We ran r2SCAN meta-GGA on NiRhIr2 (space group P4/nmm) (remark: the magnetic order is undecided) and found that its largest site-resolved magnetic moment is 0.75 Bohr magnetons, its μ0M is 0.29 T, its magnitude of the spin polarisation of the Fermi-level density of states is 15 % and its E(lowest non-FM order) − E(FM) is 4 meV per magnetic atom.
We ran PET-MAD, harmonic (on a structure that the potential relaxed and DFT didn't) on Ir₂BiSbS₂ (space group P2₁, No. 4) and found that its wavenumber of the lowest-lying q = 0 optical phonon computed with an ML potential (negative for an unstable mode) is 90 cm⁻¹, its MLIP highest zone-center phonon frequency without the non-analytical correction is 338 cm⁻¹, its lowest phonon frequency at cell-doubling wavevectors from a machine-learning potential (negative if imaginary) is 60 cm⁻¹, its most negative phonon frequency (MLIP, 0 if no imaginary modes) is 0 cm⁻¹, its maximum phonon frequency (machine-learning potential) is 338 cm⁻¹ and its first moment of the normalised phonon DOS from a machine-learned potential is 194 cm⁻¹.